Computed values

Gd7O12 (R-3), at 600 K by r²SCAN (remark: metallic, and in good metals electrons carry most of the heat; the lattice part leaves out scattering by electrons, so may be too high) → phononic part of the thermal conductivity 1.8 W/m·K, isotopically pure lattice thermal conductivity 1.8 W/m·K, κL at 100 nm grain size 1.6 W/m·K, lattice thermal diffusivity 0.68 mm²/s, volumetric heat capacity at constant volume 2.71 MJ/(m³ K), anharmonic linewidth/frequency (heat-capacity-weighted, %) 6.2
SrLaPd2Sb2 (P-3m1) by r2SCAN+rVV10 → intraband plasma frequency 3.41 eV, Fermi-surface rms average of vF 6.67 ×10⁵ m/s, ρ·λ 29.3 ×10⁻¹⁶ Ω m², lowest free-carrier plasma energy 0.54 eV, maximum plasma energy ħω_p 4.15 eV, electrical resistivity times electron mean free path (ρ·λ) for transport along the best axis 19.7 ×10⁻¹⁶ Ω m²
K6Hg2O (Fm-3m) by r²SCAN → electron population outside the atomic regions per formula unit 0.17
Ga₅Co₆Fe (#65) by r²SCAN → Fe RMS displacement per axis at 0 K 0.039 Å, Co RMS displacement per axis at 0 K 0.040 Å, Ga RMS displacement per axis at 0 K 0.038 Å
amorphous As14Si14Te72 by a learned potential → density 5.046 g/cc, atomic density (N) 28.588 atoms/nm³, mean coordination number (MCN) 2.551
NiTaTi (#70) by r²SCAN → average partial charge on titanium by Bader partitioning 1.21 e, average partial charge on tantalum by Bader partitioning 0.14 e, average partial charge on nickel by Bader partitioning -1.35 e
BiRb₄F (#63) by r2SCAN+rVV10 → electron DOS effective mass 0.14 m₀, Nc at 300 K 1.4e+18 cm^-3, energy offset of the second conduction band from the first 1.03 eV, effective hole mass 1.2 m₀, valence band DOS mass 1.4 m₀, NV (300 K) 4.3e+19 cm^-3
CuTe2Br (P21/c), electrons by r2SCAN+SOC (remark: The undoped crystal's own electrons and holes change the coefficient by 10 μV/K or more up to 10¹⁸ per cm³ at 600 K and up to 10¹⁹ at 900 K, and the second set's often at heavier doping and lower temperature too. Those values hang on the gap, and on giving electrons and holes the same relaxation time. r2SCAN usually makes a gap too narrow. HSE06 gives these bands a gap of 1.25 eV) → S at carrier concentration 1e+18 cm⁻³ and T = 600 K -552 μV K⁻¹, S at carrier concentration 1e+19 cm⁻³ and T = 600 K -408 μV K⁻¹, S at carrier concentration 1e+20 cm⁻³ and T = 600 K -229 μV K⁻¹, S at carrier concentration 1e+21 cm⁻³ and T = 600 K -84 μV K⁻¹
BaCO₃ (#59) by r²SCAN → elastic modulus c11 79.3 GPa, elastic modulus c12 43.3 GPa, elastic modulus c13 28.5 GPa, elastic modulus c22 155 GPa, elastic modulus c23 47.6 GPa, elastic modulus c33 174 GPa
Ca₃Se₂S (#71) by r2SCAN+rVV10 → electron effective mass along the b axis 0.39 m₀, electron effective mass along a 0.41 m₀, electron effective mass me* along the c direction 0.42 m₀
Fe₂CaSr₄O₆S₂ (#115) by r2SCAN shifted to the HSE06 gap → static refractive index n(0) 2.03, electronic part of the relative permittivity (εel) 4.12, optical constant n at 589 nm 2.10, birefringence Δn at long wavelengths 0.063, optical birefringence at 589 nm 0.091, Abbe number Vd 19
Na5Li3Cl8 (R-3m) by r²SCAN → electron DOS effective mass 0.43 m₀, Nc at 300 K 7.2e+18 cm^-3, energy offset of the second conduction band from the first 1.30 eV, effective hole mass 2.9 m₀, valence band DOS mass 7.7 m₀, NV (300 K) 5.4e+20 cm^-3
Ag₃Ru₃MoTa (#187) by OFR2 → formation energy from the elements 0.29 eV atom⁻¹
Tl2ThSe3 (P21/m) by r2SCAN+rVV10 → K0 32 GPa
CrPbRbCl₆ (#149) by r2SCAN+U+rVV10 → Weiss temperature -5.3 K
BeCo₂ScB₂ (#191) by r²SCAN → max. atomic moment 0.53 μ_B, volume magnetization μ0M 0.00 T, modulus of the electron spin polarization P(EF) 0.00 %, magnetic energy difference ΔE = E_other − EFM (lowest-energy other order) -7 meV per magnetic atom
Cr₂Ga₄O₉ (#165) by HSE → electronic part of the relative permittivity (εel) 4.27, index of refraction (n) 2.07, optical birefringence 0.019, sub-gap reflectivity R 0.121, clamped-ion polarisability 18.1 Å³ per formula unit
V₄Nb₂C₃P₃ (#15) by r²SCAN → color coordinate L* 77, CIELAB red-green coordinate a* 0.00, b* 4, CIELAB chroma C* 4
Al₂Ag₄Ca₃ (#12) by r²SCAN → elastic modulus c44 18.3 GPa, elastic modulus c55 22.0 GPa, elastic modulus c66 22.0 GPa, elastic modulus c15 -5.0 GPa, elastic modulus c25 -6.6 GPa, elastic modulus c35 -11.5 GPa
AlAgCu₂Y₄ (#166) by r²SCAN → number of electrons in occupied 4d states per Y atom 2.2, Y 4d-band center vs. EF (occupied states) -1.94 eV, number of electrons in occupied 3d states per Cu atom 9.7, Cu 3d-band center vs. EF (occupied states) -2.99 eV, number of electrons in occupied 4d states per Ag atom 9.7, Ag 4d-band center vs. EF (occupied states) -5.52 eV
K₃TiO₃NH₂ (#2) by r2SCAN shifted to the HSE06 gap → RI at 589 nm (24° from the c axis) 1.67, real part of the refractive index at 589 nm with the electric field 39° off the a axis 1.73, principal refractive index at 589 nm (35° from b) 1.74
Ga₂PtIr (#123) by r²SCAN → formation energy from the elements -0.48 eV atom⁻¹
CdBeGe₂As₄ (#82) by r²SCAN → volume 22.4 Å3/atom
CsRbCdBr4 (P21/m) by r2SCAN+rVV10 shifted to the HSE06 gap → static refractive index n(0) 1.74, electronic part of the relative permittivity (εel) 3.01, optical constant n at 589 nm 1.77, birefringence Δn at long wavelengths 0.019, optical birefringence at 589 nm 0.021, Abbe number Vd 30